First-principles data

formula  symmetry  functional  r2SCAN isobaric heat capacity at 300 K [J/(mol K)]
Ti4SiN3  P63/mmc  r2SCAN, quasi-harmonic to first order, at constant pressure, with the electrons' part, if any  157.6